Li2O2 (C2/m), Li vacancy / r²SCAN with HSE06 band edges (remark: further charges may be stable) / (0/−) acceptor level above the valence band 2.06 eV / (0/−) acceptor level below the conduction band 2.85 eV
baddeleyite-type HfO₂, C–Y defect pair (C_O–Y_Hf) / HSE06 hybrid DFT / (2−/3−) triple acceptor level above the valence band 3.65 eV / (2−/3−) triple acceptor level below the conduction band 2.04 eV
Ba3ZnNb2O9 (P-3m1), Nb vacancy / r²SCAN with HSE06 band edges / (0/−) acceptor level above the valence band 1.82 eV / (0/−) acceptor level below the conduction band 2.53 eV / (−/5−) transition level above the valence band 2.25 eV / (−/5−) transition level below the conduction band 2.10 eV
YBiO₄ (P2/c), substitutional Cr impurity at the Bi site / HSE06 hybrid DFT (remark: further charges may be stable) / (+/0) donor level above the valence band 1.87 eV / (+/0) donor level below the conduction band 0.29 eV
Al3O3N (R-3m), interstitial H / HSE06 hybrid DFT / (+/−) transition level above the valence band 3.51 eV / (+/−) transition level below the conduction band 2.34 eV
InGaZnO₄ (P2/m), indium–oxygen divacancy (v_In–v_O), long-range-ordered alloy / HSE06 hybrid DFT / (0/−) acceptor level above the valence band 1.08 eV / (0/−) acceptor level below the conduction band 1.90 eV
LiMg4Os2H13 (P63/mmc), Os on Mg's site, site 4e at 0 0 0.15 / HSE06 hybrid DFT (remark: further charges may be stable) / (+/0) donor level above the valence band 2.02 eV / (+/0) donor level below the conduction band 2.57 eV / (0/2−) transition level above the valence band 2.76 eV / (0/2−) transition level below the conduction band 1.83 eV / (2−/4−) transition level above the valence band 3.75 eV / (2−/4−) transition level below the conduction band 0.84 eV
Zn5TeSe4 (I-4m2), Pr on Zn's site, site 4e at 0 0 0.4 / HSE06 hybrid DFT (remark: 4f levels left out) / (+/0) donor level above the valence band 2.05 eV / (+/0) donor level below the conduction band 0.02 eV
Si₃₃.₃₃O₆₆.₆₇ glass (at.%), H at an interstitial site, average over sites / HSE06 hybrid DFT (remark: this method failed its lab check; a learned potential made the glass; HSE06 spreads holes too much in silica) / (+/0) donor level above the valence band 5.11 eV / (+/0) donor level below the conduction band 2.38 eV / (0/−) acceptor level above the valence band 4.12 eV / (0/−) acceptor level below the conduction band 3.37 eV / (+/−) transition level above the valence band 4.62 eV / (+/−) transition level below the conduction band 2.88 eV
CsSbF₆ (R-3), substitutional Si impurity at the Sb site / r²SCAN with HSE06 band edges / (0/−) acceptor level above the valence band 4.65 eV / (0/−) acceptor level below the conduction band 3.20 eV
ZnTaO₃F (P-1), Ta antisite on the Zn site / r²SCAN with HSE06 band edges (remark: further charges may be stable) / (3+/+) transition level above the valence band 4.22 eV / (3+/+) transition level below the conduction band 1.76 eV / (+/0) donor level above the valence band 4.52 eV / (+/0) donor level below the conduction band 1.46 eV / (0/−) acceptor level above the valence band 5.00 eV / (0/−) acceptor level below the conduction band 0.97 eV
beta-MgMoO4 (C2/m), interstitial Mo / r²SCAN with HSE06 band edges / (2+/+) double donor level above the valence band 3.18 eV / (2+/+) double donor level below the conduction band 2.01 eV / (+/0) donor level above the valence band 3.99 eV / (+/0) donor level below the conduction band 1.21 eV / (0/−) acceptor level above the valence band 4.93 eV / (0/−) acceptor level below the conduction band 0.26 eV
beta-Ge3N4 (P63/m), interstitial N / HSE06 hybrid DFT (remark: further charges may be stable) / (−/3−) transition level above the valence band 3.06 eV / (−/3−) transition level below the conduction band 0.65 eV
ζ-Nb₂O₅, missing O atom, frac. coords [0.11, 0.45, 0.97], Wyckoff symbol 8f / r²SCAN with HSE06 band edges (remark: further charges may be stable) / (2+/+) double donor level above the valence band 3.44 eV / (2+/+) double donor level below the conduction band 0.63 eV
ordered GeSe₀.₇₅S₀.₂₅ (P-1), substitutional Ti impurity at the Ge site, Wyckoff 2i, at 0.24 0.62 0.62 in direct coordinates / HSE06 hybrid DFT (remark: further charges may be stable) / (+/0) donor level above the valence band 0.62 eV / (+/0) donor level below the conduction band 0.85 eV / (0/2−) transition level above the valence band 1.41 eV / (0/2−) transition level below the conduction band 0.06 eV
Dy2O3 (Ia-3), interstitial Fe / r²SCAN with HSE06 band edges (remark: further charges may be stable; 4f levels left out) / (4+/3+) transition level above the valence band 0.57 eV / (4+/3+) transition level below the conduction band 4.91 eV / (3+/2+) triple donor level above the valence band 1.60 eV / (3+/2+) triple donor level below the conduction band 3.88 eV / (2+/+) double donor level above the valence band 2.81 eV / (2+/+) double donor level below the conduction band 2.67 eV
BaSnF₆ (R-3), substitutional Ni impurity at the Sn site / r²SCAN with HSE06 band edges / (+/0) donor level above the valence band 1.19 eV / (+/0) donor level below the conduction band 6.66 eV / (0/−) acceptor level above the valence band 4.04 eV / (0/−) acceptor level below the conduction band 3.81 eV / (−/2−) double acceptor level above the valence band 4.92 eV / (−/2−) double acceptor level below the conduction band 2.92 eV
Si₄₂.₈₆N₅₇.₁₄ glass (at.%), substitutional S impurity at the Si site, average over sites / r2SCAN meta-GGA (remark: the same calculation in HSE06 failed its lab check in oxides; a learned potential made the glass) / (2+/+) double donor level above the valence band 0.33 eV / (+/0) donor level above the valence band -0.13 eV / (0/−) acceptor level above the valence band 2.09 eV / (2+/0) transition level above the valence band 0.10 eV
ordered Ga₀.₈Al₀.₂Sb (R3m), missing Al atom / r²SCAN+rVV10 with HSE06 band edges / (+/0) donor level above the valence band 0.02 eV / (+/0) donor level below the conduction band 0.95 eV / (0/−) acceptor level above the valence band 0.02 eV / (0/−) acceptor level below the conduction band 0.94 eV / (−/2−) double acceptor level above the valence band 0.20 eV / (−/2−) double acceptor level below the conduction band 0.76 eV
ZnSn₂O₅ (Cmcm), H at an interstitial site / DD-RSH-CAM / (+/0) donor level above the valence band 4.27 eV / (+/0) donor level below the conduction band 0.02 eV
B4C (Cm), interstitial H / HSE06 hybrid DFT / (+/−) transition level above the valence band 2.32 eV / (+/−) transition level below the conduction band 1.47 eV
ordered In₀.₅Al₀.₅N (Pna2₁), N antisite on the In site / r²SCAN with HSE06 band edges / (2+/0) transition level above the valence band 1.20 eV / (2+/0) transition level below the conduction band 1.58 eV / (0/−) acceptor level above the valence band 2.48 eV / (0/−) acceptor level below the conduction band 0.29 eV
wurtzite BeO (P63mc), Li on Be's site / DD-RSH-CAM (remark: further charges may be stable) / (+/0) donor level above the valence band 1.68 eV / (+/0) donor level below the conduction band 10.03 eV / (0/−) acceptor level above the valence band 2.42 eV / (0/−) acceptor level below the conduction band 9.29 eV
Zn₄BeS₅ (I-4m2), substitutional F impurity at the S site, Wyckoff position 2c at (0, 0.5, 0.25) / HSE06 hybrid DFT / (+/−) transition level above the valence band 2.56 eV / (+/−) transition level below the conduction band 1.20 eV